Co(NH3)2Cl2 (C2/m) by r2SCAN+U+rVV10 => electron effective mass along the b axis 25 m0
MgTiPt2Sb2 (I-42d) by r2SCAN => electron effective mass in the ab plane 0.77 m0, electron effective mass along c 6.9 m0
K3Hg(NO2)4(NO3) (Pnma) by r2SCAN => electron effective mass along the b axis 19 m0, electron effective mass along c 35 m0
RbCdRhCl6 (P312) by r2SCAN+rVV10 => electron effective mass in the ab plane 9.5 m0, electron effective mass along c 6.2 m0
C6H7CdI2NO (P-1) by r2SCAN+rVV10 => conduction-band effective mass at 15° from [1−1−1] 2.7 m0, me* at 22° from the (100) plane normal 3.1 m0, conduction-band effective mass at 8° from [01−1] 13 m0
RbAg2ZnF5 (Immm) by r2SCAN => electron effective mass along c 0.44 m0, electron effective mass along the b axis 0.51 m0, electron effective mass me* along the a direction 0.52 m0
TaO2F (Imma) by r2SCAN => electron effective mass me* along the a direction 0.35 m0, electron effective mass along c 0.62 m0, electron effective mass along the b axis 15 m0
Tl3Sc3NpSe8 (R-3m) by r2SCAN+rVV10 => electron effective mass in the ab plane 2.9 m0, electron effective mass along c 37 m0